DFT results

IrNi2 [I4/mmm] / r²SCAN / D(E) averaged from about 0.2 eV below to about 0.2 eV above EF 1.595 states/eV per atom / average band velocity magnitude at EF 3.177 10⁵ m/s
Sc2PtPdGa2 [P-6m2], on the lattice of Ti2PtPdGa2 / OFR2 / D(E) averaged from about 0.2 eV below to about 0.2 eV above EF 0.474 states/eV per atom
Zr4V2C3 [P31m] / HISS / D(E) averaged from about 0.2 eV below to about 0.2 eV above EF 0.734 states/eV per atom
B19 MoPt / GGA-PBEsol / D(E) averaged from about 0.2 eV below to about 0.2 eV above EF 0.737 states/eV per atom / average band velocity magnitude at EF 3.722 10⁵ m/s
NbSnS2Se2 [P-6m2], at 1.5 GPa / rVV10 / D(E) averaged from about 0.2 eV below to about 0.2 eV above EF 0.611 states/eV per atom
Ta2NbRu [Fm-3m], (110) surface, 6.8 Å thick film / HSE / D(E) averaged from about 0.2 eV below to about 0.2 eV above EF 0.695 states/eV per atom
Mo3Fe2 [P4/mmm] / r²SCAN / D(E) averaged from about 0.2 eV below to about 0.2 eV above EF 0.717 states/eV per atom / DOS spin polarization near EF 22.92 % / largest local spin magnetic moment μ_spin 2.611 μB
HfCoNiSi3 [R3m], at 4 GPa / r²SCAN+rVV10 / D(E) averaged from about 0.2 eV below to about 0.2 eV above EF 0.311 states/eV per atom
Sc4SeTe2 [R-3m] / GGA-PBEsol / D(E) averaged from about 0.2 eV below to about 0.2 eV above EF 1.040 states/eV per atom
NbPt4 [I4/m] / optB86b-vdW / D(E) averaged from about 0.2 eV below to about 0.2 eV above EF 1.029 states/eV per atom
CaZrSb2 [R3m] / GGA-PBEsol / D(E) averaged from about 0.2 eV below to about 0.2 eV above EF 0.317 states/eV per atom / average band velocity magnitude at EF 5.461 10⁵ m/s / polycrystalline shear modulus in the Voigt-Reuss-Hill approximation 25.62 GPa / E_Hill 67.14 GPa / C11 81.05 GPa / C12 38.53 GPa
LiO8 [Cm], at 6 GPa / r²SCAN / D(E) averaged from about 0.2 eV below to about 0.2 eV above EF 0.244 states/eV per atom